1. cubic BP, +1.5% strain along the [111] axis, no transverse cell relaxation: GFN1-xTB (tight binding) E(ε) − E(0) 3.075 meV per atom, axial stress under uniaxial loading (tensile positive) 5.407 GPa
2. NbHSe₂ in P6₃/mmc, No. 194: vdW-DF-cx area-normalized exfoliation energy 21.5 meV/Å²